Simulation summary

Compound  Space group  Functional  Cell volume V [Å³]  Number of atoms in the cell
Ba2NiF6  #164  DFT (PBEsol)  125.9  9